Simulation summary

## monoclinic VSnTl2Br6 (P21/c, monoclinic)
r2SCAN+U+rVV10 results
magnetic moment: 0.0 μB/atom

## triclinic RuAu2F8 (P-1, triclinic)
r2SCAN+rVV10 results
remark: has imaginary modes; without LO-TO splitting
maximum zone-center phonon frequency (no LO-TO splitting): 656 1/cm

## hexagonal BiY2As (P63/mmc, hexagonal)
r2SCAN+rVV10 results
Bader volume averaged over Y sites: 16.5 Å³
Bader volume averaged over Bi sites: 42.9 Å³
Bader volume averaged over As sites: 35.5 Å³

## orthorhombic PdRh2Sc6 (Fmmm, orthorhombic)
DFT-r2SCAN results
Bader volume averaged over Sc sites: 14.6 Å³
Bader volume averaged over Rh sites: 29.2 Å³
Bader volume averaged over Pd sites: 27.9 Å³